Computed values

According to r2SCAN+U, KFe2O4(O2) (P-1) has an electron mass (at 2° from [1−11]) of 3.0 m_e, an electron mass (at 15° from [110]) of 13 m_e and an electron mass (at 9° from [1−1−1]) of 19 m_e.
At the r2SCAN+rVV10 level, P63/mmc BN(0001) on Fm-3m Ni(111) (remark: an idealized interface; this method failed its lab check) shows an inverse interface capacitance with frozen ions of -5.4 m²/F and an added equivalent oxide thickness with frozen ions of -1.9 Å.
According to DFT-PBEsol, Cs2AgIrCl6 (P-3m1) has a volume of 29.1 Å³ per atom.
According to DFT-r2SCAN, the (001) surface of Tb2Ni2Zn (Immm) (ending in Tb over Ni2Zn) has an outer atoms move out from slab middle (Tb) of -0.16 Å.
According to r2SCAN+U, K2RhPu3O12 (P1) has a site moments (Rh) of -0.18 μB.
At the DFT-r2SCAN level, Tm2Co3Si5 (C2/c) shows an elastic constant (C46) of -6.5 GPa.
According to DFT-r2SCAN, the (001) facet of Zn2InGa2 (I4/mmm) (terminated by half a plane of In over Zn) has a work function of 4.21 eV.
According to r2SCAN with HSE06 band edges, a Zn vacancy (V_Zn) in ZnSiAsP (Cc) (remark: further charges may be stable) has a unpaired electrons (charge +2) of 0.00, a unpaired electrons (charge -1) of 1 and a unpaired electrons (charge -2) of 0.00.
According to DFT-r2SCAN, Sr2Ru3B5 (C2) has an electrons per atom (filled shells, Ru 4d) of 7.3, a band centre from the Fermi level (filled shells, Ru 4d) of -3.14 eV, an electrons per atom (filled shells, B 2p) of 2.5 and a band centre from the Fermi level (filled shells, B 2p) of -3.94 eV.
At the DFT-r2SCAN level, SrAu2Ge2 (P4/nmm) shows a plasma frequency of 4.90 eV, a rms Fermi velocity of 7.40 ×10⁵ m/s, a resistivity times mean free path of 15.9 ×10⁻¹⁶ Ω m², a lowest plasma frequency of 4.01 eV, a highest plasma frequency of 5.29 eV and a resistivity times mean free path along best axis of 13.4 ×10⁻¹⁶ Ω m².
At the HSE06+SOC level, Li2NbO3 (C2/m) shows a undoped conductivity over relaxation time (best conducting, 900 K) of 0.00052 ×10¹⁸ per Ω m s, a undoped conductivity over relaxation time (second, 900 K) of 0.00037 ×10¹⁸ per Ω m s and a undoped conductivity over relaxation time (third, 900 K) of 0.00035 ×10¹⁸ per Ω m s.
At the r2SCAN+rVV10 level, WMoTe3Se (P3m1) shows an electron mass (in the ab plane) of 0.45 m_e.
At the DFT-r2SCAN level, ZrRuRhIn (F-43m) shows a unscreened plasma energy of free electrons of 1.89 eV, a lowest plasmon of 13.94 eV, a sunlight absorbed by an opaque piece of 47 %, a daylight through a 10 nm film of 27 % and a mean interband ε2 from 800 to 2500 nm of 33.
At the DFT-r2SCAN level, TbSF (P4/nmm) shows a mean Bader basin volume (Tb) of 14.2 Å³, a mean Bader basin volume (S) of 23.6 Å³ and a mean Bader basin volume (F) of 11.1 Å³.
At the PET-OMAD-S (machine-learned potential) level, Cs2LiLuI6 (Fm-3m) (remark: without LO-TO splitting) shows a highest zone-center phonon of 187 cm⁻¹.
According to PET-OMAD-S (machine-learned potential), LiYS2 (P-3m1) (remark: without LO-TO splitting) has a highest zone-center phonon of 377 cm⁻¹.